DD-RSH-CAM with spin-orbit coupling run on trigonal LuSnSbO6 (P312, trigonal) finished: theoretical bandgap = 3.81 eV
HSE06 hybrid DFT run on tetragonal Mg6CrVO8 (P4/mmm, tetragonal) finished: highest Cr on-site moment magnitude within atom-centered spheres = 3.19 μB, highest V on-site moment magnitude within atom-centered spheres = 2.19 μB
HSE06 hybrid DFT run on InAl5 (Pmmm) finished: formation enthalpy = 0.08 eV/atom
r2SCAN meta-GGA run on (011) monoclinic BaUTiO6 surface (P2_1/c, monoclinic), top layer O, then O and Ba finished: occupied surface-state energy relative to the VBM = 0.34 eV, mean tensile surface stress (τ11 + τ22)/2 = -0.1 N/m
HSE06 hybrid DFT run on orthorhombic CdBeSe2 (Pna2_1, orthorhombic), substitutional Ni on the Cd site (NiCd) finished: (0/1-) CTL above the VBM = 1.81 eV, (0/1-) CTL below the CBM = 1.00 eV
r2SCAN meta-GGA run on cubic Fr2RbRuF6 (Fm-3m, cubic) finished: Ru local moment = 0.64 μB
PBEsol+SOC run on rhombohedral MnPdTe2 (R3m, rhombohedral) finished: density of states N(E) averaged over approximately EF ± 0.2 eV = 0.462 states/eV per atom, largest atomic spin magnetic moment = 3.631 μB, magnitude of the largest atomic orbital magnetic moment = 0.027 μB
r²SCAN+rVV10 run on orthorhombic CdSnSBr2 (Cmcm, orthorhombic) finished: effective mass of electrons = 0.67 m0
r2SCAN meta-GGA run on orthorhombic V5GaC2 (Immm, orthorhombic) finished: shear modulus G = 114 GPa, elastic modulus = 294 GPa
r²SCAN, of the electrons alone, at long wavelengths run on orthorhombic LiBa3Ta2O5(BO3)2F (Amm2, orthorhombic) finished: double refraction = 0.067, index of refraction (n) = 1.893
r2SCAN meta-GGA run on B8O (C2/m) finished: formation energy relative to the convex hull = 23 meV per atom, cohesive energy (E_coh) = 6.38 eV/atom, crystal density = 2.56 g/cm³
r²SCAN+rVV10 run on minyulite (KAl2(PO4)2F·4H2O) finished: per-axis rms displacement of K atoms from equilibrium at 298 K = 0.132 Å, per-axis rms displacement of Al atoms from equilibrium at 298 K = 0.074 Å, per-axis rms displacement of H atoms from equilibrium at 298 K = 0.162 Å, per-axis rms displacement of P atoms from equilibrium at 298 K = 0.070 Å, per-axis rms displacement of O atoms from equilibrium at 298 K = 0.098 Å, per-axis rms displacement of F atoms from equilibrium at 298 K = 0.092 Å
DFT-LDA run on Ca4Mg2SSe5 (C2/m) finished: effective mass of electrons = 0.41 m0
rVV10 run on tetragonal UPSe (P4/nmm, tetragonal) finished: density of states N(E) averaged over approximately EF ± 0.2 eV = 1.479 states/eV per atom, spin polarisation near the Fermi level = 84.23 %, largest atomic spin magnetic moment = 2.094 μB [experimental value: ordered moment 1.4 μB (ZrSiS type, for U)]
PET-OMAD-S (machine-learned potential) run on tetragonal Y2Zn2Cd (P4/mbm, tetragonal), on the lattice of Y2Zn2In finished: elastic stiffness c44 = 42.40 GPa, Voigt-Reuss-Hill Poisson ratio ν_VRH = 0.295, vL (polycrystal) = 4.010 km s⁻¹, vt (polycrystal) = 2.161 km s⁻¹, elastic-constant Debye temperature TD = 256.7 K
HSE06 hybrid DFT run on LaTi0.25Y0.75O3 (Pnma), random alloy finished: theoretical bandgap = 2.53 eV
r²SCAN+U run on monoclinic Rb3CeBr6 (P2_1/c, monoclinic) finished: net magnetization = 0.028 T
r2SCAN meta-GGA run on Ag3RuBr2F6 (C2/m) finished: average QTAIM charge of Ag = 0.65 e, average QTAIM charge of Ru = 2.45 e, average QTAIM charge of Br = -0.40 e, average QTAIM charge of F = -0.60 e
r2SCAN meta-GGA run on orthorhombic Ca3IrO5 (Pmma, orthorhombic) finished: crystal density = 5.11 g/cm³, decomposition energy (negative if stable) = 37 meV per atom, cohesive energy (E_coh) = 5.52 eV/atom, D(EF) = 0.11 per eV per atom
rVV10 run on rhombohedral ScInSb2S6 (R3m, rhombohedral), +1.5% biaxial strain in the (0001) plane finished: lowest zone-center optical phonon frequency (negative if imaginary) = -30.09 1/cm
r²SCAN with HSE06 band edges run on hexagonal AgCuGa2O4 (P-6m2, hexagonal), antisite Ag on the Cu sublattice (AgCu), in the growth that favours it most finished: defect formation energy at mid-gap = 0.15 eV
r2SCAN meta-GGA run on tetragonal ZrNi4As2 (P4_2/mnm, tetragonal) finished: net magnetization = 0.072 T, spin polarization at the Fermi level = -9 %
r2SCAN meta-GGA run on orthorhombic VRh2Ir (Ama2, orthorhombic) finished: main component Vzz of the EFG tensor at V = 1.75 ×10²¹ V/m², V quadrupolar asymmetry parameter ηQ = 0.88, abs(CQ) for V = 2.20 MHz, highest-frequency V NQR line = 0.433 MHz
r²SCAN+rVV10 run on rhombohedral Na2PbHgBr6 (R3, rhombohedral) finished: in-plane (ab) electron effective mass = 1.0 m0, effective mass of electrons along the crystallographic c axis = 0.84 m0